[r²SCAN] Y4SiAs2Se in I-4m2: Si-site Vzz = -0.68 ×10²¹ V/m², ηQ(Si) = 0.00, Se-site Vzz = -0.75 ×10²¹ V/m², ηQ(Se) = 0.00
[r2SCAN+U] NiMgO2 in I4_1/amd: minimum Mg–O interatomic distance = 2.09 Å, minimum Ni–O interatomic distance = 2.10 Å
[r2SCAN+SOC] strontium tungstate in P4/nbm, holes: S (300 K, doping 1e+18 cm⁻³) = 801 uV/K, S (300 K, doping 1e+19 cm⁻³) = 603 uV/K, S (300 K, doping 1e+20 cm⁻³) = 406 uV/K, S (300 K, doping 1e+21 cm⁻³) = 213 uV/K
[r²SCAN] Ga3Pt4PdSr2 in P-4m2: mean atomic volume = 19.5 Å^3/atom
[r²SCAN] PdCo4S8 in C2/m: Bader partial charge averaged over Co sites = 0.79 e, Bader partial charge averaged over Pd sites = 0.53 e, Bader partial charge averaged over S sites = -0.46 e
[r²SCAN] In2Cu4Sr in I4/mcm: worst-axis resistivity scaling figure of merit ρ0 × λ = 17.5 ×10⁻¹⁶ Ω m²
[r2SCAN+rVV10 shifted to the HSE06 gap] C15H15NO4S in P-1: direct optical absorption onset E_onset at 1 μm⁻¹ = 4.14 eV, calculated onset energy in excess of the band gap Eg = 0.20 eV, direct optical absorption onset E_onset at 10 μm⁻¹ = 4.17 eV, 589 nm absorption coefficient due to k-conserving transitions = 0.00 per μm, ideal solar cell efficiency η (thickness L = 0.5 μm, direct absorption) = 0.0 %
[r2SCAN+rVV10] glassy Se0.42As0.35Ge0.23 (remark: a learned potential made the glass): isochoric specific heat capacity from harmonic phonons at 100 K = 0.219 J g⁻¹ K⁻¹, isochoric specific heat capacity from harmonic phonons at 150 K = 0.266 J g⁻¹ K⁻¹, isochoric specific heat capacity from harmonic phonons at 200 K = 0.290 J g⁻¹ K⁻¹, isochoric specific heat capacity from harmonic phonons at 250 K = 0.302 J g⁻¹ K⁻¹, isochoric specific heat capacity from harmonic phonons at room temperature = 0.309 J g⁻¹ K⁻¹, isochoric specific heat capacity from harmonic phonons at 400 K = 0.317 J g⁻¹ K⁻¹
[r2SCAN+U+rVV10] Co2AgK3Cl8 in P-3m1: enthalpy of formation = -1.46 eV per atom
[r2SCAN+SOC] Co2YP2 in I4/mmm: net spin moment = 0.32 μB/atom
[r²SCAN] MgGaInO4 in R3m: mean atomic volume = 11.6 Å^3/atom
[r2SCAN+rVV10] I-42d CuBS2(103) covered by Fm-3m cobalt(111): smallest cross-interface atomic separation = 2.17 Å, interface dipole = 0.558 eV
[r²SCAN] InNi2La2 in P4/mbm: imaginary dielectric function ε2 (interband only) at 3 eV = 12, imaginary dielectric function ε2 (interband only) at 5 eV = 7.1
[r²SCAN] Al5Au3Sr2 in Ibam: real permittivity ε′ at 633 nm = -8.2, imaginary part of the relative permittivity at 633 nm = 16
[HSE] glassy O-Hf (33.3 at.% Hf, balance O), Br_i defect (remark: this method missed its lab check; a learned potential made the glass): std. dev. over sites, vertical level vs. VBM, +1 → 0 = 0.40 eV, std. dev. over sites, vertical level vs. VBM, 0 → +1 = 0.19 eV, std. dev. over sites, vertical level vs. VBM, 0 → -1 = 0.37 eV
[HSE] Sc3SiTe2 in Immm: average DOS within approximately ±0.2 eV of the Fermi level = 0.327 states/eV per atom, Hill shear modulus = 45.03 GPa, E_VRH = 111.7 GPa, Poisson's ratio (Voigt–Reuss–Hill average) = 0.240, aggregate compressional wave velocity VP = 5.184 km/s, speed of sound (shear waves, polycrystal) = 3.033 km/s
[r2SCAN and r2SCAN+rVV10] ZnMoO4 in C2/c: maximum polar LO phonon wavenumber = 940 1/cm
[r2SCAN+rVV10] CH7ClCuN2O6 in Pnma: minimum N–H interatomic distance = 1.02 Å, minimum C–H interatomic distance = 1.10 Å, minimum C–O interatomic distance = 1.26 Å, minimum O–Cl interatomic distance = 1.44 Å, minimum Cu–N interatomic distance = 1.97 Å
[derived from AMSET without the carriers' screening of phonons (r2SCAN's bands fitted to HSE06's, with spin-orbit coupling), and from the phonons' Boltzmann equation (r2SCAN)] GaSc3S6 in R3: ZT_max (n-type, T = 600 K, κph scaled from 300 K) = 0.506
[GGA-PBEsol] TlLa2NaSe3S in P1: mean atomic volume = 29.0 Å^3/atom
[r2SCAN with HSE06 band edges] orthorhombic iron(II) disulfide, Va_Fe defect (remark: further charges may be stable): (2+/+) defect level above the top of the valence band = 0.41 eV, (2+/+) defect level below the bottom of the conduction band = 1.82 eV, (+/0) defect level above the top of the valence band = 0.61 eV, (+/0) defect level below the bottom of the conduction band = 1.63 eV, (0/-) defect level above the top of the valence band = 1.00 eV, (0/-) defect level below the bottom of the conduction band = 1.23 eV
[GGA-PBEsol] MgGeZn2SO3 in Pmm2 (remark: doubtful): me* = 0.76 m₀
[GAM] Al2AsSb in P-4m2, -1.5% uniaxial deformation along [110], cell otherwise fixed: elastic strain energy = 1.781 meV per atom, uniaxial tensile stress (negative in compression) = -1.301 GPa
[r2SCAN+rVV10] gold(111) on corundum-structured gallium oxide (01−12): interface spacing = 2.22 Å
[r²SCAN] Bi2Mn3Sb in P6_3/mmc: enthalpy of formation = -0.10 eV per atom
[r2SCAN+rVV10] OsCs2I2Cl4 in I4/mmm: enthalpy of formation = -1.29 eV per atom
[r²SCAN] Mn3Ge2 in R-3m: shear modulus = 70.1 GPa, E-modulus = 159 GPa, Poisson's ratio (μ) = 0.13, density = 6.83 g/cm3, K = 72.3 GPa, universal anisotropy index A^U = 0.09
[HSE06+D3] alpha-carbon monoxide in P2_13, P = 1 GPa: mean atomic volume = 18.7 Å^3/atom
[r2SCAN+U] YFe2CmO6 in Pmc2_1: number of 4d electrons per yttrium atom in filled states = 1.2, occupied Y 4d band center relative to the valence band maximum = -3.20 eV, number of 3d electrons per iron atom in filled states = 5.7, occupied Fe 3d band center relative to the valence band maximum = -5.60 eV, Cm 6d electron count per atom (filled states) = 1.2, occupied Cm 6d band center relative to the VBM = -3.26 eV
[N12] (10-10) In2CuNi2 surface in P-3m1, film 10.7 angstroms in thickness: calculated band gap = 0.00 eV
[LDA] manganese hexafluorozirconate in R-3, lattice parameters set to MnVF6 values: calculated band gap = 2.38 eV
[r2SCAN+rVV10] C9H7FN2O in P2_12_12_1: calculated band gap = 3.40 eV